compound  symmetry  system  functional  remark  result
L12 Pt3Ag  Pm-3m  (001) biaxial strain, ε = +1.6%  PBEsol+SOC  -  DOS near E_F (about ±0.2 eV) 1.010 states/eV per atom; Fermi velocity averaged over the Fermi surface 3.498 10⁵ m/s
VMo  Cmm2  keeping the NbMo lattice  HSE06  -  DOS near E_F (about ±0.2 eV) 0.857 states/eV per atom
BaCaMg  Imma  -  PBEsol  -  DOS near E_F (about ±0.2 eV) 1.220 states/eV per atom; modulus of rigidity (Hill average) 8.37 GPa; aggregate Young's modulus Y (VRH) 21.56 GPa; direction-averaged Drude plasma frequency 2.507 eV; product of resistivity and electron mean free path, averaged over directions 25.54 10⁻¹⁶ Ω m²; VRH Poisson's ratio 0.288
Zr4SnC2Se  P-6m2  (0001) biaxial strain, ε_∥ = -2.25%, ε_⊥ = 0  r²SCAN  -  DOS near E_F (about ±0.2 eV) 0.325 states/eV per atom; strain energy 19.01 meV/atom; mean biaxial stress (tension positive) -8.187 GPa
TiTe4  P4/mcc  -  BEEF-vdW  -  DOS near E_F (about ±0.2 eV) 0.355 states/eV per atom
ordered Zr0.5Ti0.5Te2  P2/m  under +3.6% shear between [010] and [100]  LDA  doubtful  DOS near E_F (about ±0.2 eV) 0.350 states/eV per atom
Ta2W3CN4  P-6m2  keeping the Ta2Nb3CN4 lattice  HSE06  -  DOS near E_F (about ±0.2 eV) 0.278 states/eV per atom
ScPt2Cd  P4/mmm  -  rMS-RPBEl  -  DOS near E_F (about ±0.2 eV) 0.278 states/eV per atom; Fermi velocity averaged over the Fermi surface 7.641 10⁵ m/s
HfRh2Zn  Fm-3m  -  MS0  -  DOS near E_F (about ±0.2 eV) 0.125 states/eV per atom
HfWS2Te2  P3m1  -  r2SCAN+rVV10  -  DOS near E_F (about ±0.2 eV) 0.307 states/eV per atom
Fe3PtNi4  C2/m  (010) biaxial strain, ε_∥ = -4.5%, ε_⊥ = 0  HSE06  -  DOS near E_F (about ±0.2 eV) 0.242 states/eV per atom; DOS spin polarization near E_F -23.81 %; largest on-site spin moment 3.282 μ_B
Ti4FeAu3  P4/mmm  +1.5% biaxial strain in the (110) plane  LDA  -  DOS near E_F (about ±0.2 eV) 1.180 states/eV per atom
BaPdPt2O6  Cmmm  on the lattice of SrPdPt2O6  r2SCAN+rVV10  -  DOS near E_F (about ±0.2 eV) 0.148 states/eV per atom
AuGaTe2  P3m1  -  rVV10  -  DOS near E_F (about ±0.2 eV) 0.660 states/eV per atom
beta-dichromium nitride  -  +2% strain applied along the [1-100] axis  WC  -  DOS near E_F (about ±0.2 eV) 1.017 states/eV per atom
W2Ru3Ni  Cm  (100) biaxial strain, ε = +1.2%  PBEsol  -  DOS near E_F (about ±0.2 eV) 1.080 states/eV per atom; strain energy 5.618 meV/atom; mean biaxial stress (tension positive) 5.322 GPa
HfZrMoTe6  P3m1  -  HSE06  doubtful: the run may have ended in a false, metastable or unconverged electronic or spin state  DOS near E_F (about ±0.2 eV) 0.227 states/eV per atom
Cu5InTe  P4/mmm  -  HSE06  -  DOS near E_F (about ±0.2 eV) 0.183 states/eV per atom
TaTiCo6  Pmm2  (001) biaxial strain, ε_∥ = +2%, ε_⊥ = 0  PBEsol  -  DOS near E_F (about ±0.2 eV) 1.161 states/eV per atom; DOS spin polarization near E_F -53.77 %; largest on-site spin moment 1.025 μ_B; strain energy 15.12 meV/atom; mean biaxial stress (tension positive) 9.991 GPa
(110) Y5Sc4Rh4 surface  I4/m  t_film = 8.3 Å  r²SCAN  -  DOS near E_F (about ±0.2 eV) 1.170 states/eV per atom
Lu2C  P-3m1  -  HSE06  -  DOS near E_F (about ±0.2 eV) 0.450 states/eV per atom; Fermi velocity averaged over the Fermi surface 3.051 10⁵ m/s
(001) Sr4Ag surface  I4/m  t_film = 4.0 Å  r2SCAN+D3(BJ)  doubtful  DOS near E_F (about ±0.2 eV) 0.740 states/eV per atom
NiAl2  Fm-3m  keeping the PdAl2 lattice  r²SCAN  -  DOS near E_F (about ±0.2 eV) 0.461 states/eV per atom; Fermi velocity averaged over the Fermi surface 8.817 10⁵ m/s; largest on-site spin moment 0.000 μ_B; VRH Poisson's ratio 0.219; aggregate compressional wave velocity V_P 5.817 km s⁻¹; transverse sound velocity v_t of the polycrystalline aggregate 3.489 km s⁻¹
SrCa2LaNi  P4/mmm  -  MS1  -  DOS near E_F (about ±0.2 eV) 0.713 states/eV per atom